DFT results

Cu6ZnGe (space group #187) | r2SCAN | volume of the conventional unit cell: 96.72 Å³ | number of formula units Z: 1 | volume per atom: 12.09 Å³
famatinite Cu3SbS4 (space group I-42m) | revPBE | unit cell volume (16 atoms): 328.8 Å³
CuCd2GaS4 (space group I-42m) | PBEsol | unit cell volume: 342.0 Å³ | number of formula units Z: 2
Ca3GaN3 (space group #12) | r2SCAN | volume of the conventional unit cell: 413.8 Å³ | number of formula units Z: 4
LiCoSbO4 (space group #74) | PBE+U | volume of the conventional unit cell: 329.8 Å³ | number of atoms in the cell: 28
B4N3P (space group #166) | GFN1-xTB (tight binding) | unit cell volume (hexagonal axes, 48 atoms): 524.3 Å³
CuTi2As3 (space group #115) | PBEsol | cell volume V: 93.78 Å³ | number of atoms in the cell: 6 | volume per atom: 15.63 Å³
Pb4SbBr5 (space group #12) | SevenNet-l3i5 (machine-learned potential) | volume of the conventional unit cell: 813.0 Å³ | number of atoms in the cell: 20